Calculated properties

SSeTi (Imma, No. 74), SL with (m, n) = (1, 1) by r2SCAN => average distance from Se to its 3 nearest neighbors 2.555 Å